Sn2PtSe3S3 (space group P1)
functional: r²SCAN+rVV10
mean separation ⟨d⟩ between sulfur and its 3 closest neighbors: 2.519 Å